First-principles data

## Bi$_2$ScRhO$_6$ [P2$_1$/c, no. 14]
DFT-r2SCAN results
calculated E$_g$^dir (with SOC): 1.71 eV

## Ba$_2$MgHfS$_5$ [Cmc2$_1$, no. 36]
r²SCAN+rVV10 results
calculated E$_g$^dir (with SOC): 1.62 eV

## Cs$_2$LiLaI$_6$ [P$\bar{3}$m1, no. 164]
r²SCAN+rVV10 results
calculated E$_g$^dir (with SOC): 3.35 eV

## Cu$_3$InTiTe$_4$ [P2$_1$/m, no. 11]
r²SCAN+rVV10 results
calculated E$_g$^dir (with SOC): 0.90 eV